Computed values

| Compound | Symmetry | Theory | Result |
|---|---|---|---|
| Lu2HfRe5Al | C2 | DFT-r2SCAN | density 15.59 g/cm³; cohesive energy 6.67 eV/atom; states at Fermi level 0.56 per eV per atom |
| InAlSiSe₄ | I4̄ | DFT-r2SCAN | formation energy -0.63 eV/atom |